Simulation summary

- YbAuHg (No. 189): PET-OMat, quasi-harmonic to first order, on a structure that the potential relaxed and DFT didn't αa(300 K) from a machine-learned interatomic potential 7.2 ppm/°C, linear thermal expansion coefficient along the b axis at 300 K from a machine-learned potential 7.2 ppm/°C, thermal expansion coefficient along the c axis at 300 K from a machine-learned potential 45.2 ppm/°C